Calculated properties

r2SCAN+rVV10 shifted to the HSE06 gap predicts that orthorhombic MnSr2Te3 (Pnma) has a refractive index at 589 nm (along a) of 2.78, a refractive index at 589 nm (along b) of 2.77 and a refractive index at 589 nm (along c) of 2.79.
r2SCAN shifted to the HSE06 gap predicts that orthorhombic Cu4BaSe3 (Cmcm) has a refractive index at 589 nm (along a) of 3.66, a refractive index at 589 nm (along b) of 3.35 and a refractive index at 589 nm (along c) of 3.37.
r2SCAN+rVV10 shifted to the HSE06 gap gives monoclinic C12H12CaN2O8 (P21/c) a refractive index at 589 nm (at 32° from a) of 1.51, a refractive index at 589 nm (along b) of 1.91 and a refractive index at 589 nm (at 37° from c) of 2.06.
r2SCAN+U+rVV10 shifted to the HSE06 gap predicts that trigonal Cr3TeI6Cl (P3m1) has a refractive index at 589 nm (across c) of 3.60 and a refractive index at 589 nm (along c) of 3.34.
r2SCAN+U+rVV10 shifted to the HSE06 gap gives monoclinic MnHClF2 (P21/m) a refractive index at 589 nm (perpendicular to the bc plane) of 1.64, a refractive index at 589 nm (along b) of 1.66 and a refractive index at 589 nm (along c) of 1.68.
As measured, MgSO4 (phase not stated) has a refractive index of 1.56 (293 K) and a refractive index of 1.568 (at 589 nm). r2SCAN shifted to the HSE06 gap predicts that tetragonal anhydrous magnesium sulfate (I-4) has a refractive index at 589 nm (across c) of 1.43 and a refractive index at 589 nm (along c) of 1.42.
r2SCAN shifted to the HSE06 gap with spin–orbit coupling predicts that orthorhombic BiCaSrSbO6 (P222) has a refractive index at 589 nm (along a) of 2.22, a refractive index at 589 nm (along b) of 2.21 and a refractive index at 589 nm (along c) of 2.21.
r2SCAN+rVV10 shifted to the HSE06 gap gives tetragonal TiMgAg2Se4 (I-4) a refractive index at 589 nm (across c) of 3.13 and a refractive index at 589 nm (along c) of 3.04.
r2SCAN shifted to the HSE06 gap predicts that CuScSnS3 (Cmcm) has a refractive index at 589 nm (along a) of 3.72, a refractive index at 589 nm (along b) of 3.61 and a refractive index at 589 nm (along c) of 3.64.
r2SCAN+rVV10 shifted to the HSE06 gap predicts that C14H7ClN4O5 (P-1) has a refractive index at 589 nm (at 21° from a) of 1.59, a refractive index at 589 nm (at 18° from b) of 2.06 and a refractive index at 589 nm (at 21° from c) of 2.33.
r2SCAN+rVV10 shifted to the HSE06 gap gives monoclinic Ag2Ba2Se3 (C2/m) a refractive index at 589 nm (at 19° from a) of 2.71, a refractive index at 589 nm (at 51° from c) of 2.85 and a refractive index at 589 nm (along b) of 2.86.
r2SCAN+U shifted to the HSE06 gap gives Bi5MnFe4O15 (P1) a refractive index at 589 nm (at 30° from a) of 2.46, a refractive index at 589 nm (at 21° from b) of 2.56 and a refractive index at 589 nm (at 26° from c) of 2.57.
r2SCAN+rVV10 shifted to the HSE06 gap gives C19H17NS (P-1) a refractive index at 589 nm (at 28° from a) of 1.78, a refractive index at 589 nm (at 30° from c) of 1.85 and a refractive index at 589 nm (at 29° from b) of 1.93.
r2SCAN+rVV10 shifted to the HSE06 gap gives rhombohedral CdRb2Cs2P2 (R-3m) a refractive index at 589 nm (across c) of 2.50 and a refractive index at 589 nm (along c) of 3.37.
r2SCAN+rVV10 shifted to the HSE06 gap gives monoclinic CeCs2Br4Cl2 (C2/m) a refractive index at 589 nm (at 43° from c) of 1.91, a refractive index at 589 nm (at 41° from a) of 1.99 and a refractive index at 589 nm (along b) of 2.02.
r2SCAN+rVV10 shifted to the HSE06 gap predicts that rhombohedral HgGeI2 (R3m) has a refractive index at 589 nm (across c) of 3.18 and a refractive index at 589 nm (along c) of 3.20.
r2SCAN shifted to the HSE06 gap gives monoclinic Mn2Na3SbS6 (C2/m) a refractive index at 589 nm (at 6° from a) of 1.81, a refractive index at 589 nm (along b) of 1.84 and a refractive index at 589 nm (nearly perpendicular to the ab plane) of 2.27.
r2SCAN+rVV10 shifted to the HSE06 gap predicts that tetragonal silver tetraiodocadmate (I-42m) has a refractive index at 589 nm (across c) of 2.24 and a refractive index at 589 nm (along c) of 2.22.
r2SCAN+U shifted to the HSE06 gap predicts that monoclinic VMnO4 (C2/m) has a refractive index at 589 nm (along c) of 2.25, a refractive index at 589 nm (along b) of 2.43 and a refractive index at 589 nm (perpendicular to the bc plane) of 2.45.
r2SCAN shifted to the HSE06 gap with spin–orbit coupling gives BiAlO3 (R3m) a refractive index at 589 nm (across c) of 2.39 and a refractive index at 589 nm (along c) of 2.29.
r2SCAN shifted to the HSE06 gap gives triclinic calcium titanium sulfide (P1) a refractive index at 589 nm (nearly perpendicular to the ac plane) of 2.80, a refractive index at 589 nm (at 11° from c) of 3.00 and a refractive index at 589 nm (at 6° from a) of 4.43.
r2SCAN shifted to the HSE06 gap gives orthorhombic GaInMgO4 (Imma) a refractive index at 589 nm (along a) of 1.88, a refractive index at 589 nm (along b) of 1.90 and a refractive index at 589 nm (along c) of 1.90.
r2SCAN+rVV10 shifted to the HSE06 gap predicts that KSn3Br7 (C2/m) has a refractive index at 589 nm (at 18° from c) of 2.42, a refractive index at 589 nm (at 35° from a) of 2.55 and a refractive index at 589 nm (along b) of 2.77.
r2SCAN shifted to the HSE06 gap gives KCrSeS (R3m) a refractive index at 589 nm (across c) of 3.01 and a refractive index at 589 nm (along c) of 2.58.